* Hf3P2Sb2Zr in P3m1: r²SCAN conventional cell volume 165.8 Å³, number of formula units Z 1
* Co3FeMn4 in Im-3m: r²SCAN (remark: doubtful) unit cell volume (16 atoms) 188.2 Å³
* Cs2F6KMo in Fm-3m: r²SCAN+U unit cell volume (40 atoms) 784.0 Å³, volume per atom 19.60 Å³
* AgCu2Ni in R3m: EAM (force field) unit-cell volume (hexagonal axes, 12 atoms) 160.1 Å³
* L10 GaTi: PET-OMat-S (machine-learned potential) cell volume (Z = 1) 31.51 Å³
* CGe in C2/m: GFN1-xTB (tight binding) volume of the conventional unit cell (16 atoms) 204.2 Å³
* PtZn in Pmmn: PBEsol cell volume V (4 atoms) 57.09 Å³, volume per atom 14.27 Å³
* beta-tin germanium in I4_1/amd: GFN1-xTB (tight binding) volume of the conventional unit cell (4 atoms) 76.85 Å³, volume per atom 19.21 Å³
* Cl6KPbTi in Cc: r²SCAN+U+rVV10 unit-cell volume (Z = 4) 927.7 Å³
* Heusler-type trimanganese silicide: r²SCAN (remark: doubtful) unit cell volume (16 atoms) 173.0 Å³
* AgGe2PdPt4 in Cm: HSE06 volume of the conventional unit cell (16 atoms) 247.4 Å³
* Y2Hf2N3 in C2/m: r²SCAN cell volume V 212.0 Å³, number of formula units Z 2
* Bi2Mg9Te6 in C2: r²SCAN+rVV10 unit cell volume (Z = 2) 1139 Å³
* Se3Te5W4 in Cm: rev-vdW-DF2 conventional cell volume (24 atoms) 570.8 Å³
* NSc4Se3 in Cmmm: PBEsol cell volume V (Z = 2) 279.6 Å³
* C4TiV4 in I4/m: r²SCAN unit-cell volume (Z = 2) 182.1 Å³, volume per atom 10.12 Å³
* Ni3PtSi2 in P-3m1: SevenNet-0 (machine-learned potential) unit cell volume (Z = 1) 71.63 Å³, volume per atom 11.94 Å³
* BaRu2P2 in I4/mmm: PET-OMAD-S (machine-learned potential) volume of the conventional unit cell 192.8 Å³, number of atoms in the cell 10, volume per atom 19.28 Å³
* B4Fe4La2Rh in Fmmm: PBEsol unit-cell volume 546.6 Å³, number of atoms in the cell 44
* AsCuFeO5 in Pnnm: r²SCAN cell volume (Z = 4) 425.9 Å³
* Rb2Cr3Se4 in Cm: r²SCAN+rVV10 unit cell volume (Z = 2) 492.8 Å³
* HfPdTe4 in P2/m: rev-vdW-DF2 cell volume (6 atoms) 166.6 Å³, volume per atom 27.76 Å³
* HfN4Ti3 in P6_3/mmc: r²SCAN unit cell volume 321.9 Å³, number of formula units Z 4, volume per atom 10.06 Å³
* Ge3Si3Sn2 in Pm: HSE06 unit cell volume (8 atoms) 196.8 Å³
* GeIn2O in I-42d: MACE-MPA-0 (machine-learned potential) cell volume V (Z = 4) 356.8 Å³
* zinc telluride in P6_3mc: LDA volume of the conventional unit cell (Z = 4) 223.7 Å³, volume per atom 27.96 Å³
* CaRhAl in P-62m: PET-MAD-S 1.6 (machine-learned potential) unit cell volume 170.2 Å³, number of formula units Z 3
* Fe6SnSi in P4/mmm: AM05 unit-cell volume 93.61 Å³, number of atoms in the cell 8, volume per atom 11.70 Å³
* CSiSnV in Pmm2: PET-OMat-S (machine-learned potential) unit-cell volume 144.6 Å³, number of atoms in the cell 8
* Mn3ScO5H in P-3m1: r²SCAN+rVV10 cell volume V (Z = 2) 231.4 Å³, volume per atom 11.57 Å³
* Co3SiW2 in Cmcm: r²SCAN cell volume 285.4 Å³, number of formula units Z 4, volume per atom 11.89 Å³
* BNiOs in Pnma: r²SCAN conventional cell volume (Z = 4) 119.8 Å³